{"compound": "Sc3MgCu2", "space_group": "P4/mmm, #123", "method": "DFT-r2SCAN", "distance to the convex hull [meV atom⁻¹]": 3, "cohesive energy per atom [eV/atom]": 3.79, "DOS at E_F [per eV per atom]": 0.61, "bare Sommerfeld coefficient [mJ/(mol K²)]": 8.70, "ρ [g/cm³]": 4.13}
{"compound": "CaGa4Al", "space_group": "P6/mmm", "method": "DFT-r2SCAN", "distance to the convex hull [meV atom⁻¹]": 103, "cohesive energy per atom [eV/atom]": 3.09, "DOS at E_F [per eV per atom]": 0.35, "bare Sommerfeld coefficient [mJ/(mol K²)]": 4.86, "ρ [g/cm³]": 5.03}
{"compound": "Sr3Mg2Au3In", "space_group": "Amm2", "method": "DFT-r2SCAN", "distance to the convex hull [meV atom⁻¹]": 21, "cohesive energy per atom [eV/atom]": 3.05, "DOS at E_F [per eV per atom]": 0.56, "bare Sommerfeld coefficient [mJ/(mol K²)]": 11.97, "ρ [g/cm³]": 7.11, "heat of formation with spin-orbit effects included [eV/atom]": -0.669}
{"compound": "Au5Ge", "space_group": "Cmmm, #65", "method": "DFT-r2SCAN", "distance to the convex hull [meV atom⁻¹]": 88, "cohesive energy per atom [eV/atom]": 3.41, "DOS at E_F [per eV per atom]": 0.25, "bare Sommerfeld coefficient [mJ/(mol K²)]": 3.54, "ρ [g/cm³]": 16.34, "heat of formation with spin-orbit effects included [eV/atom]": 0.089}